[r²SCAN] Sr4Sn3Si (Pmm2), +3% uniaxial strain along [001]: distance from Si to its farthest first-shell neighbor = 2.783 Å, mean ε_trans = -0.551 %